Calculated properties

crystal & symmetry & system & theory & lowest Γ-point phonon frequency excluding acoustic modes (imaginary reported as negative) [cm-1] \\
\hline
PtHf3S3Se5 & P3m1, trigonal & biaxially strained by +2% in the (0001) plane & r2SCAN+rVV10 & 16.30 \\
HgSe & P3221, trigonal & -2.25% uniaxial deformation along [1-100] & LDA & 28.99 \\